First-principles data

DFT-PBEsol predicts that AsInS$_4$ (I$\bar{4}$, No. 82) has a static dielectric constant of 10.

DFT-r2SCAN gives C$_4$Sc$_2$Ta$_3$ (C2/m, No. 12) an avg. Im ε$_{inter}$ for λ from 800 to 2500 nm of 27.

DFT-r2SCAN gives CaY5Rh6 (Immm) an elastic tensor component C$_{44}$ of 38.0 GPa, an elastic tensor component C$_{55}$ of 40.8 GPa and an elastic tensor component C$_{66}$ of 37.4 GPa.

DFT-PBEsol gives half-Heusler PdSnZr a ΔH$_f$ of -0.8 eV atom⁻¹.

DFT-HSE06 gives Ba$_6$OSi$_2$ (P2$_1$/c, No. 14) a calculated energy gap of 0.3 eV.

DFT-r2SCAN gives an AlB$_2$Fe$_2$ MAB phase(010) slab (top layer a half-occupied layer of Al, then Fe) a work function φ of 4.4 eV.

r2SCAN+U predicts that Fr3CeF6 (No. 12) has a convex hull distance ΔE$_{hull}$ of 0.0 meV atom⁻¹ and a density ρ of 5.78 g cm⁻³.

PET-MAD-S 1.6 (machine-learned potential) gives Au$_4$LaPd (F$\bar{4}$3m, No. 216) a longitudinal acoustic velocity (polycrystalline average) of 3.241 km s⁻¹, a speed of sound (shear waves, polycrystal) of 1.328 km s⁻¹ and an elastic Debye temperature θ$_D$ of 164.8 K.

r2SCAN+D4 gives the point defect P$_\text{O}$ in AgCNO (P2$_1$/m, No. 11) (1/8 substitution) a net spin magnetisation per cell of 1 Bohr magnetons and a maximum spin magnetic moment on a single atom of 0.112 Bohr magnetons.

DFT-r2SCAN gives InNi$_6$Sb (Pmm2, No. 25) a ΔH$_f$ of -0.1 eV atom⁻¹.

When InSb (cubic, F-43m) is measured, the band gap is 0.18 eV (300 K). HSEsol gives indium(III) antimonide (R$\bar{3}$m, No. 166) a calculated energy gap of 0.0 eV.

r2SCAN+U+rVV10 gives saltonseaite (Cl$_6$K$_3$MnNa) a vibrational Helmholtz free energy at 50 K of 25 meV atom⁻¹, a vibrational Helmholtz free energy at 100 K of 20 meV atom⁻¹, a vibrational Helmholtz free energy at 200 K of -2 meV atom⁻¹, a vibrational Helmholtz free energy at 298 K of -36 meV atom⁻¹, a vibrational Helmholtz free energy at 600 K of -183 meV atom⁻¹ and a vibrational Helmholtz free energy at 1000 K of -438 meV atom⁻¹.

G0W0+BSE predicts that Na3HF2 (Immm) (+1.6% uniaxial strain along [001]) has a binding energy of the first direct exciton of 1.936 eV, an excitation energy of the lowest-lying bright excitonic state of 7.336 eV and a RI at 589 nm (incl. excitons) of 1.468.

DFT-PBEsol gives ordered Sn$_{0.125}$Ge$_{0.25}$Si$_{0.625}$ (Pmm2, No. 25) (-3.6% biaxial strain parallel to (100)) a V/N of 21 Å^3/atom.

DFT-r2SCAN predicts that NaEr(PO4)F (C2/m) has a K/G of 2.15, a v$_l$ of 6.06 km s⁻¹, a v$_t$ of 3.25 km s⁻¹, an average speed of sound of 3.63 km s⁻¹, a Debye temperature T$_D$ of 475 K and a theoretical minimum κ$_L$ of 1.4 W/mK.

DFT-r2SCAN predicts that FeRh$_7$ (Fm$\bar{3}$m, No. 225) has an unscreened intraband plasma energy of 6.36 eV, a minimum unscreened plasma energy over polarizations of 6.06 eV, a ħω of the lowest plasmon of 9.07 eV, a plasmonic figure of merit −ε′/ε″ at 633 nm of 1.0, a percentage of solar radiation absorbed by an opaque slab of 19 % and a daylight transmission at 10 nm thickness of 11 %.

HSE06 with spin–orbit coupling gives free carriers (electrons) in BaMg$_2$Si$_2$ (I4/mmm, No. 139) a thermoelectric power at 900 K and a carrier density of 1e+18 cm⁻³ of 4 μV/K, a thermoelectric power at 900 K and a carrier density of 1e+19 cm⁻³ of 4 μV/K, a thermoelectric power at 900 K and a carrier density of 1e+20 cm⁻³ of -1 μV/K and a thermoelectric power at 900 K and a carrier density of 1e+21 cm⁻³ of -53 μV/K.

DFT-r2SCAN predicts that MoPd6Ag (No. 123) has a shear modulus G of 69.3 GPa, a modulus of elasticity of 185 GPa, a Poisson's coefficient ν of 0.33, a density ρ of 11.5 g cm⁻³, a K of 185 GPa and a universal elastic anisotropy (A$_U$) of 0.80.

r2SCAN+rVV10 predicts that C$_4$H$_4$N$_8$O$_2$ (P2$_1$/c, No. 14) has an electron density-of-states effective mass of 5.8 m₀, a N$_C$ (300 K) of 3.5e+20 cm^-3, an energy difference between the first and second conduction bands of 0.03 eV, a hole effective mass of 3.3 m₀, a valence band DOS mass of 6.6 m₀ and an effective density of states in the valence band at room temperature of 4.3e+20 cm^-3.

revTPSS gives Al$_2$LuO$_6$Y (P$\bar{3}$m1, No. 164) (+2% [1$\bar{1}$00] uniaxial strain) a hole effective mass m$_h$* harmonically averaged over directions of 1.172 m₀, an E$_{strained}$ − E$_{unstrained}$ of 0.711 meV atom⁻¹ and a uniaxial stress (tension positive) of 3.398 GPa.

DFT-r2SCAN gives Cu$_2$In$_2$MgS$_5$ (Cm, No. 8) an elastic tensor component C$_{44}$ of 32.4 GPa, an elastic tensor component C$_{55}$ of 32.0 GPa, an elastic tensor component C$_{66}$ of 15.9 GPa, an elastic tensor component C$_{15}$ of -3.4 GPa, an elastic tensor component C$_{25}$ of -6.2 GPa and an elastic tensor component C$_{35}$ of 10.6 GPa.

DFT-r2SCAN gives BiO$_6$PtSb (P$\bar{3}$1c, No. 163) a linear pressure coefficient of E$_g$ of -2.5 meV/GPa, a calculated band gap volume deformation potential of 0.37 eV and a K of 147 GPa.

DFT-r2SCAN predicts that Ir$_2$Mg$_3$RhSn$_3$ (P$\bar{6}$2m, No. 189) has a ΔH$_f$ of -0.4 eV atom⁻¹.

DFT-PBEsol predicts that Zr2AgAl (P4/mmm) has an electrical resistivity at 300 K of 27 uOhm cm.

DFT-r2SCAN predicts that BaZn$_2$ (C2/m, No. 12) has a ΔH$_f$ of -0.2 eV atom⁻¹.

r2SCAN+U gives CrF$_7$Pb$_2$ (P2$_1$/c, No. 14) a convex hull distance ΔE$_{hull}$ of 0.0 meV atom⁻¹, a density ρ of 6.83 g cm⁻³ and a formation energy E$_f$ calculated with spin–orbit coupling (SOC) of -2.715 eV atom⁻¹.

DFT-HSE06 predicts that Cl$_6$CrRbSb (C2, No. 5) has a calculated energy gap of 3.4 eV.

r2SCAN+U gives EuMn$_2$O$_3$ (P$\bar{3}$m1, No. 164) an electron occupation of the 2p subshell per oxygen atom of 5.1 and a mean energy of the filled oxygen 2p states measured from the Fermi level of -5.10 eV.

r2SCAN shifted to the HSE06 gap predicts that O$_8$P$_2$PdSr (P$\bar{3}$, No. 147) has a direct absorption edge (α = 1 μm⁻¹) of 3.43 eV, a calculated energy difference ΔE (absorption onset minus band gap) of 0.12 eV, a direct absorption edge (α = 10 μm⁻¹) of 3.47 eV, a coefficient of direct absorption for 589 nm light of 0.00 per μm and a photovoltaic efficiency limit of a 0.5 μm film from direct optical transitions of 1.5 %.

DFT-r2SCAN gives MoV$_2$W$_6$ (P$\bar{3}$m1, No. 164) a first-neighbor distance r(W–W) of 2.64 Å, a minimum vanadium–tungsten bond distance d$_{min}$ of 2.65 Å and a minimum tungsten–molybdenum bond distance d$_{min}$ of 2.72 Å.

r2SCAN+rVV10 predicts that Ag5Au2Te4 (C2/m) has a real part of the dielectric function at 633 nm of 12 and an imaginary dielectric function ε$_2$(633 nm) of 6.2.

r2SCAN with HSE06 band edges predicts that the point defect V$_\text{O}$ in BiO$_6$SbSn (P312, No. 149) (in the growth regime where the defect forms most readily) (remark: further charges may be stable) has a defect formation enthalpy with the Fermi energy at midgap of 1.51 eV.